First-principles data

Formula  Space group  Method  Remark  Result
Co8SiGe3  Pm  r2SCAN  doubtful  volume of the unit cell 133.4 Å³; number of formula units Z 1; volume per atom 11.12 Å³
Ni2ScGe3  I4/mmm, No. 139  PET-OMat-S (machine-learned potential)  -  conventional cell volume (24 atoms) 380.1 Å³; volume per atom 15.84 Å³
YZr2N3  I4/mmm  r2SCAN+D3(BJ)  -  unit cell volume 152.0 Å³; number of atoms in the cell 12
Ga2PtCaO5  Pmmm, No. 47  r2SCAN  -  conventional cell volume (Z = 1) 117.3 Å³
ReO3-type MoO3  Pm-3m, No. 221  r2SCAN  doubtful: two programs disagree under PBEsol  volume of the unit cell 54.59 Å³; number of atoms in the cell 4
VNb2N3  C2/m, No. 12  PBE  -  unit cell volume 243.8 Å³; number of atoms in the cell 24
PbZr2AsTe2  P-4m2, No. 115  rVV10  -  conventional cell volume 150.3 Å³; number of formula units Z 1
LaYAl2O6  P4/mmm  SevenNet-0+D3(BJ) (machine-learned potential)  -  volume of the unit cell 104.5 Å³; number of atoms in the cell 10